formula  space group  functional  result
C4H8Cl3MnN  Cmc21  r2SCAN+rVV10  hole mass (along a) 1.8 m_e; hole mass (along c) 12 m_e
silver scandium fluoride (Ag₅ScF₈)  C2  r2SCAN meta-GGA  hole mass (at 10° from c) 14 m_e; hole mass (along b) 16 m_e
As₃Ge₂Sn  C2/m  r2SCAN+rVV10  hole mass (at 2° from a) 0.14 m_e; hole mass (along b) 0.51 m_e; hole mass (at 2° from the normal to the ab plane) 1.6 m_e
gallium titanium oxide (Ga₄TiO₈)  C2/m  r2SCAN meta-GGA  hole mass (at 3° from the normal to the ab plane) 3.5 m_e; hole mass (along b) 4.4 m_e; hole mass (at 3° from a) 14 m_e
rubidium zirconium molybdenum oxide (Rb₂ZrMo₃O₁₂)  C2/c  r2SCAN meta-GGA  hole mass (along b) 12 m_e; hole mass (at 15° from a) 33 m_e; hole mass (at 15° from the normal to the ab plane) 41 m_e
HKO₃Si  Cmce  r2SCAN meta-GGA  hole mass (along b) 3.3 m_e; hole mass (along a) 12 m_e
cesium rubidium zinc antimonide (CsRbZn₂Sb₂)  P3̄m1  r2SCAN+rVV10  hole mass (in the ab plane) 0.24 m_e; hole mass (along c) 5.4 m_e
iron metagermanate (FeGeO₃)  C2/c  r2SCAN+U  hole mass (along c) 42 m_e
C₁₅H₁₀ClFO₃S  P1̄  r2SCAN+rVV10  hole mass (along a) 1.9 m_e; hole mass (at 16° from the normal to the ac plane) 38 m_e
Na3Ho2SbSe6  C2/m  r2SCAN+rVV10  hole mass (at 2° from a) 0.64 m_e; hole mass (along b) 1.2 m_e; hole mass (at 2° from the normal to the ab plane) 2.8 m_e
sodium rhenium chloride (NaReCl₆)  C2/m  r2SCAN+rVV10  hole mass (at 3° from c) 3.2 m_e; hole mass (along b) 7.8 m_e; hole mass (at 3° from the normal to the bc plane) 14 m_e
LaP3O9·3H2O  P-6  r2SCAN meta-GGA  hole mass (in the ab plane) 17 m_e; hole mass (along c) 14 m_e
Br₅CSm₃  P1̄  r2SCAN+rVV10  hole mass (at 12° from b) 0.40 m_e; hole mass (at 21° from the normal to the ab plane) 2.4 m_e; hole mass (at 6° from the normal to the bc plane) 6.8 m_e
Cs2Li2NpS4  C2/m  r2SCAN+rVV10  hole mass (along b) 2.6 m_e; hole mass (at 6° from a) 6.7 m_e; hole mass (at 6° from the normal to the ab plane) 26 m_e
C₁₃H₁₁NNiO₆  P1̄  r2SCAN+rVV10  hole mass (at 10° from [111]) 26 m_e
H₂O₅Pa₂  Cmmm  r2SCAN meta-GGA  hole mass (along c) 0.39 m_e; hole mass (along b) 1.4 m_e; hole mass (along a) 2.0 m_e